Tl₂SrNpSe₄ [P2/m, No. 10]
functional: r²SCAN+rVV10
unit-cell volume: 243.8 Å³
number of formula units Z: 1

Sr₃HfTi₂Pt₆ [Cmmm, No. 65]
functional: OFR2
unit-cell volume (Z = 2): 478.8 Å³

Ga₃AlAs₄ [P3m1, No. 156]
functional: r2SCAN meta-GGA
unit-cell volume: 182.3 Å³
number of formula units Z: 1

Cs2PbF5 [Immm]
functional: r2SCAN meta-GGA
unit-cell volume: 391.4 Å³
number of formula units Z: 2